{"formula": "TiV2Ta3Ge3", "sg": "#38", "case": "+6.75% shear deformation between [001] and [100]", "xc": "PBEsol+DMFT", "largest lasting moment of a d shell in the paramagnet [μB]": 0.612, "largest instantaneous moment of a d shell [μB]": 1.940, "mass enhancement of the quasiparticles": 1.365}
{"formula": "Sr3OTe2", "sg": "Pnma", "xc": "diffusion Monte Carlo on cohesion (with LDA's fixed nodes, against r2SCAN)", "correction by diffusion Monte Carlo to the cohesive energy [eV per atom]": 0.00}
{"formula": "HfTiN2", "sg": "#166", "xc": "r2SCAN+DMFT at 600 K, paramagnetic", "mass enhancement by DMFT": 1.20, "electronic heat capacity coefficient γ by DMFT, per formula unit [mJ/(mol K²)]": 4.2, "largest instantaneous local moment along one axis by DMFT [μB]": 1.44, "paramagnet's largest lasting local moment along one axis by DMFT [μB]": 0.10, "paramagnet's gap by DMFT [eV]": 0.0}
{"formula": "AlN/Ga0.5Al0.5N interface on Al0.8125Ga0.1875N(0001)", "xc": "HSE06+SOC", "electron barrier from the first layer into the second [eV]": -0.812, "calculated first layer's gap [eV]": 5.531, "calculated second layer's gap [eV]": 4.345}
{"formula": "trigonal BaSi2", "case": "at 2 GPa", "observed": "BaSi2 (Pnma) at ambient pressure: band gap 1.3 eV", "xc": "HSE03", "calculated band gap [eV]": 0.00}
{"formula": "Ba3U2PuS9", "sg": "C2/m", "xc": "r2SCAN+rVV10", "magnetisation [T]": 0.22, "spin polarisation at Fermi level [%]": 100}
{"formula": "LaPd3S4", "sg": "#223", "xc": "r2SCAN", "net magnetic moment [μB/atom]": 0.00}
{"formula": "Tl2VBr4Cl2", "sg": "#12", "xc": "r2SCAN+U+rVV10 shifted to the HSE06 gap", "refractive index at 589 nm (at 44° from a)": 2.74, "refractive index at 589 nm (at 21° from b)": 2.87, "refractive index at 589 nm (at 42° from c)": 3.26}